Compound, Symmetry, System, Functional, Energy in LDA above the mixture of its competing phases [meV per atom]
half-Heusler VRuSb, F-43m, compare: mixture, LDA against the same mixture relaxed again, 87